DFT results

When Sc$_{2}$CSe (No. 194) is calculated with mBEEF, the cell volume (Z = 2) is 132.2 Å³ and the volume per atom is 16.53 Å³.
When SmRhIn$_{5}$ (No. 123) is calculated with PET-OMat-S (machine-learned potential), the cell volume is 166.8 Å³, the number of formula units Z is 1 and the volume per atom is 23.83 Å³.
When ZrZn2Ge (P4/mmm) is calculated with r2SCAN+SOC, the cell volume is 65.59 Å³ and the number of atoms in the cell is 4.
We ran HSE06 on SnHgS2 (P3m1) (remark: doubtful: it relaxed to a cell whose proportions differ from the given one's by over 8%) and found that its cell volume (Z = 1) is 121.8 Å³.
When BaY$_{2}$HfO$_{6}$ (No. 155) is calculated with PBEsol, the cell volume (hexagonal axes, 30 atoms) is 449.1 Å³.
We ran PBEsol on Cs$_{2}$Ac$_{2}$SeS$_{3}$ (No. 6) and found that its cell volume is 277.5 Å³ and its number of formula units Z is 1.
When triclinic Mg$_{2}$B$_{2}$O$_{5}$ is calculated with HSE06, the cell volume is 171.4 Å³ and the number of atoms in the cell is 18.
When Cr$_{11}$O$_{15}$Cl$_{3}$ (No. 148) is calculated with r2SCAN+U+rVV10, the cell volume (hexagonal axes, Z = 6) is 1893 Å³.
We ran r2SCAN on ZrTa$_{3}$Nb$_{4}$N$_{8}$ (No. 156) and found that its cell volume is 172.2 Å³ and its number of formula units Z is 1.
We ran PET-OMat-S (machine-learned potential) on In2SbCl (Pmn21) and found that its cell volume (8 atoms) is 250.3 Å³.
When Pt7Ge3Si (P-6m2) is calculated with r2SCAN, the cell volume is 177.1 Å³ and the number of formula units Z is 1.
When Cd$_{5}$S$_{2}$Se$_{3}$ (No. 44) is calculated with r2SCAN, the cell volume is 549.3 Å³ and the number of atoms in the cell is 20.
We ran r2SCANh on InAl$_{3}$P$_{4}$ (No. 215) and found that its cell volume (8 atoms) is 172.8 Å³.
When ZnGa$_{2}$SnN$_{4}$ (No. 25) is calculated with PBEsol, the cell volume is 99.34 Å³ and the number of atoms in the cell is 8.
When ZnInAlO$_{4}$ (No. 74) is calculated with PBEsol, the cell volume is 310.0 Å³ and the number of formula units Z is 4.
When CaHfN$_{2}$ (No. 129) is calculated with r2SCAN, the cell volume (Z = 2) is 125.8 Å³.